Calculated properties

Q: What does r²SCAN give for orthorhombic Pb4Gd3Li4 (Immm, #71)?
A: The ρ × λ (worst axis) is 72.0 ×10⁻¹⁶ Ω m².

Q: What does r²SCAN give for Sc5RuAg4 (P4/mmm)?
A: The ρ × λ (worst axis) is 14.8 ×10⁻¹⁶ Ω m².

Q: What does r²SCAN give for tetragonal Mo5NbTa2 (I4/mmm, #139)?
A: The ρ × λ (worst axis) is 8.95 ×10⁻¹⁶ Ω m².

Task: estimate the r²SCAN result for hexagonal InY4N3 (P6_3/mmc, #194).
Answer: ρ × λ (worst axis) 361 ×10⁻¹⁶ Ω m²

Task: estimate the r²SCAN result for rhombohedral AlAu6Mg8 (R-3, #148).
Answer: ρ × λ (worst axis) 20.0 ×10⁻¹⁶ Ω m²

Task: estimate the r²SCAN result for orthorhombic AlPd6Fe2 (Fmmm, #69).
Answer: ρ × λ (worst axis) 15.1 ×10⁻¹⁶ Ω m² and spin polarization of the current 66 %

Q: What does r2SCAN+rVV10 give for CoPd5Se12 (C2/m)?
A: The ρ × λ (worst axis) is 66.8 ×10⁻¹⁶ Ω m².

Q: What does r²SCAN give for orthorhombic Co5YP2 (Immm, #71)?
A: The ρ × λ (worst axis) is 22.1 ×10⁻¹⁶ Ω m².

Q: What does r²SCAN give for CaLaRhAu (Amm2)?
A: The ρ × λ (worst axis) is 21.1 ×10⁻¹⁶ Ω m².

Q: What does r²SCAN give for monoclinic Sc6C2AsS3 (C2/m, #12)?
A: The ρ × λ (worst axis) is 40.7 ×10⁻¹⁶ Ω m².

Task: estimate the r²SCAN result for CeNi2As2 (P4/nmm).
Answer: ρ × λ (worst axis) 40.7 ×10⁻¹⁶ Ω m²

Task: estimate the r²SCAN result for tetragonal In2Cu2Ni2ZrHf (P-4m2, #115).
Answer: ρ × λ (worst axis) 18.0 ×10⁻¹⁶ Ω m²

Q: What does r²SCAN give for tetragonal PdSrLiP2 (I-4m2, #119)?
A: The ρ × λ (worst axis) is 21.2 ×10⁻¹⁶ Ω m².

Task: estimate the r²SCAN result for tetragonal Mg3Ca2Ba (P4/mmm, #123).
Answer: ρ × λ (worst axis) 24.5 ×10⁻¹⁶ Ω m²

Q: What does r²SCAN give for monoclinic Ga4Mg2Ca (C2/c, #15)?
A: The ρ × λ (worst axis) is 28.8 ×10⁻¹⁶ Ω m².

Task: estimate the r²SCAN result for hexagonal In5RhLa3 (P-62m, #189).
Answer: ρ × λ (worst axis) 58.3 ×10⁻¹⁶ Ω m²

Task: estimate the r²SCAN result for TaAu4Zn5 (P4/mmm).
Answer: ρ × λ (worst axis) 14.2 ×10⁻¹⁶ Ω m²

Q: What does r²SCAN give for Ca5Ag2Si2 (Cmce)?
A: The ρ × λ (worst axis) is 41.3 ×10⁻¹⁶ Ω m².

Task: estimate the r²SCAN result for hexagonal SnCoHf (P-62m, #189).
Answer: ρ × λ (worst axis) 257 ×10⁻¹⁶ Ω m²

Q: What does r²SCAN give for hexagonal SnHf3N2 (P6_3/mmc, #194)?
A: The ρ × λ (worst axis) is 24.1 ×10⁻¹⁶ Ω m².

Task: estimate the r²SCAN result for CaPb (P4/mmm).
Answer: ρ × λ (worst axis) 40.0 ×10⁻¹⁶ Ω m²

Task: estimate the r²SCAN result for orthorhombic ZnPd2La (Pnma, #62).
Answer: ρ × λ (worst axis) 23.6 ×10⁻¹⁶ Ω m²

Q: What does r²SCAN give for HoB2C2 (P4/mbm)?
A: The ρ × λ (worst axis) is 15.5 ×10⁻¹⁶ Ω m².

Q: What does r²SCAN give for monoclinic Ga8Mg3 (C2/m, #12)?
A: The ρ × λ (worst axis) is 11.9 ×10⁻¹⁶ Ω m².